Cr2NiAg in P4/mmm
functional: DFT (PBEsol)
net magnetic moment per formula unit: 0.00 μB

Mn<sub>2</sub>RhIn in I4/mmm
functional: r2SCAN meta-GGA
net magnetic moment per formula unit: 0.00 μB

NaHoO<sub>2</sub> in R-3m
functional: rVV10+U
remark: other calculations of this phase find no net moment
net magnetic moment per formula unit: 4.0 μB

HgInAsTe in R3m
functional: r2SCAN+rVV10
net magnetic moment per formula unit: 0.00 μB

Mg12TeS11 in Cmmm
functional: r2SCAN meta-GGA
net magnetic moment per formula unit: 0.00 μB

Sc3HfC2 in R-3m
functional: r2SCAN meta-GGA
remark: the magnetic order is undecided
net magnetic moment per formula unit: 0.00 μB

Fe4BiAs in Imma
functional: r2SCAN meta-GGA
remark: another spin order may be lower
net magnetic moment per formula unit: 10.93 μB

Ba8As5H in I-4
functional: r2SCAN meta-GGA
net magnetic moment per formula unit: 0.00 μB

NiS in P4/nmm
functional: r2SCAN+rVV10
net magnetic moment per formula unit: 0.00 μB

LiYSiO<sub>4</sub> in Pnma
functional: r2SCAN meta-GGA
net magnetic moment per formula unit: 0.00 μB

MnAu<sub>2</sub>TeO<sub>6</sub> in C2
functional: r2SCAN+U
net magnetic moment per formula unit: 0.00 μB

NiGeTeO<sub>6</sub> in P4<sub>2</sub>nm
functional: r2SCAN+U
net magnetic moment per formula unit: 0.00 μB

Lu<sub>2</sub>NiTiO<sub>6</sub> in R3
functional: r2SCAN+U
net magnetic moment per formula unit: 0.00 μB

YCrS<sub>3</sub> in Pnma
functional: r2SCAN meta-GGA
net magnetic moment per formula unit: 0.00 μB

Mg<sub>4</sub>IrMn in I422
functional: LAK
remark: another spin order may be lower
net magnetic moment per formula unit: 4.19 μB

Ni<sub>5</sub>Cu<sub>2</sub>Zn<sub>4</sub> in P-1
functional: r2SCAN meta-GGA
net magnetic moment per formula unit: 0.00 μB